Calculated properties

Ba2ZnIn (space group I4/mmm) | PBEsol | unit cell volume (Z = 2) 274.9 Å³ | volume per atom 34.36 Å³
MgS (space group P42/mnm) | PBEsol+D3 | conventional cell volume (Z = 4) 183.6 Å³ | volume per atom 22.95 Å³
Na2In3Sn2Pb (space group Pmmm) | PBEsol (remark: doubtful: the cell isn't fully relaxed) | unit-cell volume 210.2 Å³ | number of formula units Z 1
Fe2Co4Pd (space group R3m) | MACE-MPA-0 (machine-learned potential) | unit-cell volume (hexagonal axes, 21 atoms) 254.8 Å³
Ag2SrSnS4 (space group C2/m) | r²SCAN | unit-cell volume (Z = 2) 346.4 Å³
Ta2CoRu5 (space group I4/mmm) | HSE06 | unit cell volume 222.6 Å³ | number of atoms in the cell 16 | volume per atom 13.91 Å³
PbSe2 (space group P-3m1) | r2SCAN+rVV10 | cell volume 78.00 Å³ | number of atoms in the cell 3
Y3ThRu4 (space group R-3m) | r²SCAN | conventional cell volume (hexagonal axes, 24 atoms) 482.2 Å³
CaScSb (space group P4/nmm) | OFR2 | unit cell volume (Z = 2) 159.2 Å³ | volume per atom 26.53 Å³
GeNb2O5 (space group P-1) | r²SCAN | volume of the unit cell 373.4 Å³ | number of atoms in the cell 32 | volume per atom 11.67 Å³
KNa7Se4 (space group P-43m) | PET-OMAD-S (machine-learned potential) | conventional cell volume 329.0 Å³ | number of formula units Z 1
ordered PbSe0.5Te0.5 (space group P4mm) | PET-MAD-S 1.6 (machine-learned potential) | volume of the unit cell (4 atoms) 131.9 Å³ | volume per atom 32.98 Å³